Simulation summary

According to r2SCAN+rVV10 with HSE06 band edges, nickel substituting for tin (NiSn) in CdSnAsP (space group I2_12_12_1, #24) (at the defect's most favorable μ limit) has a charge-state 0 formation energy (E_F at the VB maximum) of 2.24 eV, a charge-state -1 formation energy (E_F at the VB maximum) of 2.56 eV, a charge-state -2 formation energy (E_F at the VB maximum) of 3.41 eV and a charge-state -3 formation energy (E_F at the VB maximum) of 4.92 eV.